Simulation summary

When La4IrHg [No. 216] is calculated with r2SCAN, the unit cell volume is 2890 Å³, the number of formula units Z is 16 and the volume per atom is 30.10 Å³.
When 3R-CuCrO2 is calculated with revTPSS, the unit cell volume (hexagonal axes, 12 atoms) is 128.8 Å³.
When InAl2PAs2 [No. 156] is calculated with PBEsol, the unit cell volume is 142.2 Å³ and the number of formula units Z is 1.
When P4Ta2O11 [No. 2] is calculated with PBEsol, the unit cell volume is 516.2 Å³ and the number of atoms in the cell is 34.